DFT results

| compound | space group | system | method | Gd Mössbauer isomer shift with respect to a source in SmPd₃ [mm/s] | Gd quadrupole coupling constant [mm/s] | EFG Vzz (Gd) [×10²¹ V/m²] | Gd quadrupolar asymmetry parameter ηQ |
|---|---|---|---|---|---|---|---|
| AgGdSrS₃ | C2/m | 155Gd Mössbauer spectrum | r²SCAN | 0.52 | 0.76 | 1.72 | 0.82 |